Calculations on Cl on O's site in CsCa(N3)3·H2O [P-1] (in equilibrium with the phases into which the crystal would decompose) with r2SCAN with HSE06 band edges yield a formation energy with the Fermi level at midgap of 2.26 eV. With r2SCAN+rVV10 with HSE06 band edges, we obtain for Li_Mg in Mg3Se2S [Cc] (under growth conditions most conducive to the defect, on the 4a site at (0.02, 0.42, 0.01)) (remark: further charges may be stable) a formation energy with the Fermi level at midgap of 0.35 eV. Calculations on Ge on Si's site in AgGeSiP3 [Cm] (in the growth that favours it most) with r2SCAN with HSE06 band edges yield a formation energy with the Fermi level at midgap of 0.15 eV. With r2SCAN+rVV10 with HSE06 band edges, we obtain for Se_S in ordered SrSe0.2S0.8 [C2/m] (most favourable growth environment for this defect, position 4i, (x, y, z) = (0.4, 0, 0.1)) a formation energy with the Fermi level at midgap of 0.04 eV. Calculations on Si_P in AgP15 [P-1] (most favourable growth environment for this defect, position 2i, (x, y, z) = (0.37, 0.55, 0.63)) with r2SCAN+rVV10 with HSE06 band edges yield a formation energy with the Fermi level at midgap of 0.95 eV. Calculations on Se_S in strontium trisulfide [P-421m] (2c site (0, 0.5, 0.19), most favorable growth conditions for this defect) with r2SCAN with HSE06 band edges (remark: further charges may be stable) yield a formation energy with the Fermi level at midgap of 0.11 eV. With r2SCAN+rVV10 with HSE06 band edges, we obtain for Mg on Hg's site in Mg2HgTe3 [Cc] (in the growth that favours it most) a formation energy with the Fermi level at midgap of -0.03 eV. Calculations on N_S in SrY2S4 [Cmcm] (8f (0, 0.27, 0.61), growth conditions giving the lowest defect formation energy) with r2SCAN+rVV10 with HSE06 band edges (remark: further charges may be stable) yield a formation energy with the Fermi level at midgap of 1.99 eV. Calculations on Zn_i in Mg5ZnO6 [C2/m] (under the most favorable growth conditions for the defect) with r2SCAN with HSE06 band edges (remark: further charges may be stable) yield a formation energy with the Fermi level at midgap of 5.72 eV. Calculations on F_O in BaTe4O9 [C2/c] (8f (0.01, 0.5, 0.06), growth conditions giving the lowest defect formation energy) with r2SCAN with HSE06 band edges (remark: further charges may be stable) yield a formation energy with the Fermi level at midgap of 0.97 eV. With r2SCAN with HSE06 band edges, we obtain for S_Se in ferroselite (iron diselenide) (under the most favorable growth conditions for the defect) a formation energy with the Fermi level at midgap of 0.18 eV. Calculations on interstitial H in Al11O15N [P1] (in the growth that favours it most) with r2SCAN with HSE06 band edges (remark: further charges may be stable) yield a formation energy with the Fermi level at midgap of 0.96 eV.